r2SCAN predicts that Na2AlSi3ON5 in P31 has a unit cell volume (Z = 3) of 384.8 Å³. r2SCAN+rVV10 gives In2Se3 in P63mc a unit-cell volume of 255.4 Å³, a number of atoms in the cell of 10 and a volume per atom of 25.54 Å³. revTPSS gives ZnAs2 (zinc arsenide) in P21/c a unit cell volume of 558.2 Å³, a number of atoms in the cell of 24 and a volume per atom of 23.26 Å³. PBEsol predicts that ordered In0.6Ga0.4P0.6As0.4 in Imm2 has a cell volume of 484.7 Å³ and a number of atoms in the cell of 20. MACE-MPA-0 (machine-learned potential) gives LuCuSn in P63mc a volume of the unit cell of 124.6 Å³ and a number of atoms in the cell of 6. HSE06 predicts that antiperovskite Ca3SnO in Pm-3m has a cell volume V (Z = 1) of 112.9 Å³ and a volume per atom of 22.57 Å³. vdW-DF-cx predicts that As4Te2S in R-3m has a unit cell volume (hexagonal axes, 21 atoms) of 497.4 Å³ and a volume per atom of 23.68 Å³. SevenNet-l3i5 (machine-learned potential) predicts that rock-salt HfC in Fm-3m has a unit cell volume (8 atoms) of 100.6 Å³. PET-OMAD-S (machine-learned potential) predicts that Al2S3 (aluminum sulfide) in Cc has a cell volume of 424.4 Å³ and a number of formula units Z of 4. r2SCAN predicts that Sr2SnWO6 (strontium tin tungsten oxide) in P1 has a conventional cell volume of 313.0 Å³ and a number of atoms in the cell of 20. r2SCAN gives Ti6O (titanium oxide) in P-31m a volume of the unit cell of 106.6 Å³ and a number of atoms in the cell of 7. PBEsol predicts that the V-Au compound VAu2 in Immm (remark: not the ground state) has a cell volume V of 95.43 Å³, a number of formula units Z of 2 and a volume per atom of 15.90 Å³.